When Ba2GeS3F2 [Pnma] (at 600 K) is calculated with r2SCAN meta-GGA, the frequency ω at which the normalized cumulative κ$_L$ of 100 nm grains reaches 50% is 45 1/cm and the frequency ω at which the normalized cumulative κ$_L$ of 100 nm grains reaches 90% is 142 1/cm. When BaZnSbF [P4/nmm] is calculated with r²SCAN+rVV10, the total magnetic moment per atom is 0.00 μB per atom. When V$_5$Te$_8$ [P$\bar{3}$m1, no. 164] is calculated with r²SCAN+rVV10, the density ρ is 6.48 g cm⁻³. When CaGa$_2$S$_4$ [Fddd, no. 70] is calculated with r2SCAN meta-GGA, the ΔE(VB1–VB2) is 0.00 eV.